Calculated properties

[hybrid DFT (HSE06)] tetragonal Ra2Ca2P2O in I4/mmm: computed Eg^dir = 1.18 eV, computed band gap with SOC = 1.07 eV, computed direct band gap with SOC = 1.07 eV
[hybrid DFT (HSE06)] monoclinic CaLaCoNbO6 in Pc: computed Eg^dir = 4.00 eV
[hybrid DFT (HSE06)] monoclinic KAcCuO3 in C2/m: computed Eg^dir = 3.30 eV, computed band gap with SOC = 3.13 eV
[hybrid DFT (HSE06)] YCu3Se3 in R-3: computed Eg^dir = 2.06 eV, computed band gap with SOC = 1.89 eV [experimental value: YCu3Se3 (trigonal, P-3): band gap 0.88 eV (thermal gap from conductivity)]
[hybrid DFT (HSE06)] rhombohedral Tl2BiU3O12 in R-3m: computed Eg^dir = 2.01 eV, computed band gap with SOC = 0.74 eV
[hybrid DFT (HSE06)] Ge5As2Te8 in P-3m1: computed Eg^dir = 0.36 eV
[hybrid DFT (HSE06)] monoclinic ScPuO5 in C2/c: computed Eg^dir = 2.91 eV
[hybrid DFT (HSE06)] monoclinic tetrafluoromethane in C2/c: computed Eg^dir = 12.22 eV, computed band gap with SOC = 12.15 eV